According to HSEsol, CdZnSe2 (#115) has a magnetic moment of 0.00 μB/formula unit.
According to r2SCAN+U, Sr3CrO5 (Pmmm) (remark: the magnetic order is undecided) has a magnetic moment of 0.00 μB/formula unit.
At the r2SCAN level, MgZnBe4N4 (P-3m1) shows a magnetic moment of 0.00 μB/formula unit.
At the r2SCAN level, Pd14AgSb (#123) shows a magnetic moment of 0.00 μB/formula unit.
At the HSEsol level, Li3In3Sn5 (#215) shows a magnetic moment of 0.00 μB/formula unit.
At the r2SCAN level, RaNiMn2O6 (#8) (remark: the magnetic order is undecided) shows a magnetic moment of 4.0 μB/formula unit.
At the r2SCAN level, Ca3Lu2Ge5 (Pbcm) shows a magnetic moment of 0.00 μB/formula unit.
According to r2SCAN, Ca2HgAsP (#36) has a magnetic moment of 0.00 μB/formula unit.
At the PBEsol level, β-ZrSi (Cmcm) shows a magnetic moment of 0.00 μB/formula unit.
According to r2SCAN+D4, Nb2Br5Cl3 (Cc) has a magnetic moment of 0.00 μB/formula unit.
According to PBE, Li2NiW2O8 (#2) (remark: other calculations of this phase find no net moment) has a magnetic moment of 2.00 μB/formula unit.
According to r2SCAN, Fe14GaSi (P4/mmm) has a magnetic moment of 36.91 μB/formula unit.
According to r2SCAN, Ta6AlBi (#123) has a magnetic moment of 0.00 μB/formula unit.
At the r2SCAN+rVV10 level, Rb2ScGaCl6 (#225) shows a magnetic moment of 0.00 μB/formula unit.
At the r2SCAN level, NbAl2 (P63/mmc) shows a magnetic moment of 0.00 μB/formula unit.
According to r2SCAN, PtNi6Cu (#123) (remark: another spin order may be lower) has a magnetic moment of 4.76 μB/formula unit.
At the r2SCAN level, ZnAl2GeN4 (#121) shows a magnetic moment of 0.00 μB/formula unit.
At the r2SCAN level, La4CH2Br2 (#166) shows a magnetic moment of 0.00 μB/formula unit.
At the r2SCAN level, CeCo2Ga2 (I4/mmm) (remark: another spin order may be lower) shows a magnetic moment of 0.68 μB/formula unit.
At the r2SCAN level, PbS (#63) shows a magnetic moment of 0.00 μB/formula unit.
At the r2SCAN+U level, PbNiAtO6 (#149) shows a magnetic moment of 0.00 μB/formula unit.
According to r2SCAN, TlY2Th2O6 (#139) has a magnetic moment of 0.00 μB/formula unit.
According to r2SCAN, Be3P2 (#115) has a magnetic moment of 0.00 μB/formula unit.
According to r2SCAN, FeGa3N4 (#156) has a magnetic moment of 0.00 μB/formula unit.